Calculated properties

| Formula | Space group | Functional | Result |
|---|---|---|---|
| PbEuZr2O6 | Imm2 | r²SCAN | electron density-of-states effective mass 0.53 m0; 300 K effective density of conduction-band states N_C 9.6e+18 per cm³; spacing of the two lowest conduction bands in the spin channel of the CBM 0.22 eV; energy separation to the opposite-spin conduction band minimum 0.11 eV; effective mass (holes) 42 m0; hole DOS mass m_dh 22 m0 |
| C7H7NO2S | P21/c | r²SCAN+rVV10 | electron density-of-states effective mass 22 m0; 300 K effective density of conduction-band states N_C 2.6e+21 per cm³; CB1–CB2 separation 0.00 eV; effective mass (holes) 14 m0; hole DOS mass m_dh 11 m0; valence-band effective DOS at 300 K 9.3e+20 per cm³ |
| K3Th2NpN6 | C2/m | r²SCAN | electron density-of-states effective mass 28 m0; 300 K effective density of conduction-band states N_C 3.7e+21 per cm³; CB1–CB2 separation 0.41 eV; effective mass (holes) 1.5 m0; hole DOS mass m_dh 3.3 m0; valence-band effective DOS at 300 K 1.5e+20 per cm³ |
| Cs2PoO3 | P-3 | r²SCAN+rVV10 | electron density-of-states effective mass 1.8 m0; 300 K effective density of conduction-band states N_C 6.1e+19 per cm³; CB1–CB2 separation 0.57 eV; effective mass (holes) 3.5 m0; hole DOS mass m_dh 3.6 m0; valence-band effective DOS at 300 K 1.7e+20 per cm³ |
| Ca7V3N9 | P21/m | r²SCAN | electron density-of-states effective mass 1.5 m0; 300 K effective density of conduction-band states N_C 4.4e+19 per cm³; CB1–CB2 separation 0.27 eV; effective mass (holes) 3.1 m0; hole DOS mass m_dh 5.3 m0; valence-band effective DOS at 300 K 3.1e+20 per cm³ |
| PbHg2O4 | C2/m | r²SCAN | electron density-of-states effective mass 0.33 m0; 300 K effective density of conduction-band states N_C 4.9e+18 per cm³; CB1–CB2 separation 4.09 eV; effective mass (holes) 1.9 m0; hole DOS mass m_dh 3.8 m0; valence-band effective DOS at 300 K 1.9e+20 per cm³ |
| C14H19NO5 | P1 | r²SCAN+rVV10 | electron density-of-states effective mass 17 m0; 300 K effective density of conduction-band states N_C 1.8e+21 per cm³; CB1–CB2 separation 1.20 eV; effective mass (holes) 8.4 m0; hole DOS mass m_dh 9.4 m0; valence-band effective DOS at 300 K 7.2e+20 per cm³ |
| K4H2S | I41/amd | r²SCAN+rVV10 | electron density-of-states effective mass 5.2 m0; 300 K effective density of conduction-band states N_C 3e+20 per cm³; CB1–CB2 separation 0.03 eV; effective mass (holes) 26 m0; hole DOS mass m_dh 37 m0; valence-band effective DOS at 300 K 5.7e+21 per cm³ |
| Li2Cu2PuS4 | C2/m | r²SCAN | electron density-of-states effective mass 8.0 m0; 300 K effective density of conduction-band states N_C 5.7e+20 per cm³; spacing of the two lowest conduction bands in the spin channel of the CBM 0.05 eV; energy separation to the opposite-spin conduction band minimum 1.47 eV; effective mass (holes) 1.4 m0; hole DOS mass m_dh 2.9 m0 |
| AgTiO(PO4) | Pna21 | r²SCAN | electron density-of-states effective mass 11 m0; 300 K effective density of conduction-band states N_C 8.6e+20 per cm³; CB1–CB2 separation 0.00 eV; effective mass (holes) 8.1 m0; hole DOS mass m_dh 8.6 m0; valence-band effective DOS at 300 K 6.3e+20 per cm³ |
| Ba2AlNbO6 | R-3m | r²SCAN | electron density-of-states effective mass 1.1 m0; 300 K effective density of conduction-band states N_C 3e+19 per cm³; CB1–CB2 separation 0.23 eV; effective mass (holes) 3.2 m0; hole DOS mass m_dh 2.9 m0; valence-band effective DOS at 300 K 1.3e+20 per cm³ |
| TlYCo2Cl8 | R-3 | r²SCAN+U+rVV10 | electron density-of-states effective mass 29 m0; 300 K effective density of conduction-band states N_C 4e+21 per cm³; spacing of the two lowest conduction bands in the spin channel of the CBM 0.17 eV; effective mass (holes) 7.9 m0; hole DOS mass m_dh 12 m0; valence-band effective DOS at 300 K 1e+21 per cm³ |
| LiHoAuAl | F-43m | r²SCAN | electron density-of-states effective mass 1.9 m0; 300 K effective density of conduction-band states N_C 6.7e+19 per cm³; CB1–CB2 separation 2.07 eV; effective mass (holes) 0.34 m0; hole DOS mass m_dh 1.9 m0; valence-band effective DOS at 300 K 6.4e+19 per cm³ |
| K4TiO4 | P-1 | r²SCAN | electron density-of-states effective mass 0.63 m0; 300 K effective density of conduction-band states N_C 1.2e+19 per cm³; CB1–CB2 separation 0.87 eV; effective mass (holes) 12 m0; hole DOS mass m_dh 9.6 m0; valence-band effective DOS at 300 K 7.4e+20 per cm³ |
| C6H16Cl2CuN8O2S2 | P21/c | r²SCAN+rVV10 | electron density-of-states effective mass 13 m0; 300 K effective density of conduction-band states N_C 1.2e+21 per cm³; spacing of the two lowest conduction bands in the spin channel of the CBM 0.00 eV; energy separation to the opposite-spin conduction band minimum 2.81 eV; effective mass (holes) 8.3 m0; hole DOS mass m_dh 6.1 m0 |
| Ba4TeSe3 | I4/mmm | r²SCAN+rVV10 | electron density-of-states effective mass 0.71 m0; 300 K effective density of conduction-band states N_C 1.5e+19 per cm³; CB1–CB2 separation 0.00 eV; effective mass (holes) 0.74 m0; hole DOS mass m_dh 2.0 m0; valence-band effective DOS at 300 K 7.2e+19 per cm³ |
| SrPbCdO2Br2 | Cm | r²SCAN | electron density-of-states effective mass 2.0 m0; 300 K effective density of conduction-band states N_C 7e+19 per cm³; CB1–CB2 separation 0.63 eV; effective mass (holes) 2.1 m0; hole DOS mass m_dh 2.5 m0; valence-band effective DOS at 300 K 1e+20 per cm³ |
| C19H15BBrNO2 | P-1 | r²SCAN+rVV10 | electron density-of-states effective mass 6.7 m0; 300 K effective density of conduction-band states N_C 4.3e+20 per cm³; CB1–CB2 separation 0.40 eV; effective mass (holes) 14 m0; hole DOS mass m_dh 8.4 m0; valence-band effective DOS at 300 K 6.1e+20 per cm³ |
| C20H14ClNO3 | P-1 | r²SCAN+rVV10 | electron density-of-states effective mass 11 m0; 300 K effective density of conduction-band states N_C 9.8e+20 per cm³; CB1–CB2 separation 0.01 eV; effective mass (holes) 10 m0; hole DOS mass m_dh 11 m0; valence-band effective DOS at 300 K 8.7e+20 per cm³ |
| AgMnPO4 | P-1 | r²SCAN+U | electron density-of-states effective mass 0.54 m0; 300 K effective density of conduction-band states N_C 9.9e+18 per cm³; spacing of the two lowest conduction bands in the spin channel of the CBM 1.04 eV; effective mass (holes) 7.2 m0; hole DOS mass m_dh 6.2 m0; valence-band effective DOS at 300 K 3.8e+20 per cm³ |
| CsFeBP3O11 | Pnma | r²SCAN+U | electron density-of-states effective mass 15 m0; 300 K effective density of conduction-band states N_C 1.4e+21 per cm³; spacing of the two lowest conduction bands in the spin channel of the CBM 0.00 eV; effective mass (holes) 5.0 m0; hole DOS mass m_dh 6.9 m0; valence-band effective DOS at 300 K 4.5e+20 per cm³ |
| MgFe4(PO4)4 | P1 | r²SCAN+U | electron density-of-states effective mass 24 m0; 300 K effective density of conduction-band states N_C 2.9e+21 per cm³; spacing of the two lowest conduction bands in the spin channel of the CBM 0.04 eV; hole DOS mass m_dh 20 m0; valence-band effective DOS at 300 K 2.2e+21 per cm³; E(VB) − E(VB−1) in the spin channel of the valence-band maximum 0.07 eV |
| Rb2UCl4F2 | C2/m | r²SCAN+U | electron density-of-states effective mass 19 m0; 300 K effective density of conduction-band states N_C 2.1e+21 per cm³; spacing of the two lowest conduction bands in the spin channel of the CBM 0.00 eV; energy separation to the opposite-spin conduction band minimum 0.66 eV; effective mass (holes) 12 m0; hole DOS mass m_dh 5.7 m0 |
| Na2InCrF8 | Cmmm | r²SCAN+U | electron density-of-states effective mass 7.2 m0; 300 K effective density of conduction-band states N_C 4.9e+20 per cm³; spacing of the two lowest conduction bands in the spin channel of the CBM 0.53 eV; energy separation to the opposite-spin conduction band minimum 0.18 eV; hole DOS mass m_dh 16 m0; valence-band effective DOS at 300 K 1.7e+21 per cm³ |
| LiAcOBr2 | P4/nmm | r²SCAN | electron density-of-states effective mass 1.2 m0; 300 K effective density of conduction-band states N_C 3.4e+19 per cm³; CB1–CB2 separation 0.55 eV; effective mass (holes) 2.9 m0; hole DOS mass m_dh 3.8 m0; valence-band effective DOS at 300 K 1.9e+20 per cm³ |
| Rb2CoPu3O12 | R-3m | r²SCAN | electron density-of-states effective mass 1.5 m0; 300 K effective density of conduction-band states N_C 4.6e+19 per cm³; spacing of the two lowest conduction bands in the spin channel of the CBM 0.39 eV; energy separation to the opposite-spin conduction band minimum 0.44 eV; effective mass (holes) 14 m0; hole DOS mass m_dh 12 m0 |
| Sr2OTe | Cmcm | r²SCAN+rVV10 | electron density-of-states effective mass 0.41 m0; 300 K effective density of conduction-band states N_C 6.6e+18 per cm³; CB1–CB2 separation 0.27 eV; effective mass (holes) 0.46 m0; hole DOS mass m_dh 0.78 m0; valence-band effective DOS at 300 K 1.7e+19 per cm³ |
| Hf3GeO8 | I-42m | r²SCAN | electron density-of-states effective mass 3.2 m0; 300 K effective density of conduction-band states N_C 1.5e+20 per cm³; CB1–CB2 separation 0.00 eV; effective mass (holes) 2.6 m0; hole DOS mass m_dh 3.9 m0; valence-band effective DOS at 300 K 2e+20 per cm³ |
| orthorhombic GdCrO3 | - | r²SCAN+U | electron density-of-states effective mass 4.9 m0; 300 K effective density of conduction-band states N_C 2.7e+20 per cm³; spacing of the two lowest conduction bands in the spin channel of the CBM 0.00 eV; effective mass (holes) 4.0 m0; hole DOS mass m_dh 7.4 m0; valence-band effective DOS at 300 K 5e+20 per cm³ |
| Rb3K3HgF8 | R-3m | r²SCAN | electron density-of-states effective mass 0.90 m0; 300 K effective density of conduction-band states N_C 2.1e+19 per cm³; CB1–CB2 separation 2.64 eV; hole DOS mass m_dh 33 m0; valence-band effective DOS at 300 K 4.7e+21 per cm³; ΔE(VB1–VB2) 0.00 eV |
| Ba3Sb2 | R-3c | r²SCAN+rVV10 | electron density-of-states effective mass 0.28 m0; 300 K effective density of conduction-band states N_C 3.7e+18 per cm³; CB1–CB2 separation 0.64 eV; effective mass (holes) 1.7 m0; hole DOS mass m_dh 5.8 m0; valence-band effective DOS at 300 K 3.5e+20 per cm³ |
| KFeBP2O8(OH) | P21/c | r²SCAN+U | electron density-of-states effective mass 30 m0; 300 K effective density of conduction-band states N_C 4.2e+21 per cm³; spacing of the two lowest conduction bands in the spin channel of the CBM 0.01 eV; effective mass (holes) 9.7 m0; hole DOS mass m_dh 10 m0; valence-band effective DOS at 300 K 8.2e+20 per cm³ |